Simulation summary

| Crystal | Space group | Functional | Bulk modulus B0 [GPa] |
|---|---|---|---|
| CsHoCdTe3 | Cmcm | r2SCAN+rVV10 | 22 |
| MnMoV2B4 | Pmm2 | r²SCAN | 268 |
| RhYBN | P4/nmm | r²SCAN | 202 |
| Ti10ZrHf | P-6m2 | r²SCAN | 112 |
| AgNa5Ge2S7 | C2/c | r²SCAN | 30 |
| cubic hafnium pyrovanadate | Pa-3 | r²SCAN | 79 |
| Ta2Zr4C5 | C2/m | r²SCAN | 222 |
| LaNi2Rh3 | P6/mmm | r²SCAN | 176 |
| C8H5CuN7O2 | P-1 | r2SCAN+rVV10 | 21 |
| Ti4Ni15O24 | P-3m1 | r2SCAN+U | 194 |
| CuNiLa2Ge4 | Amm2 | r²SCAN | 95 |
| Ga2Ru3Cr | P-3m1 | r²SCAN | 221 |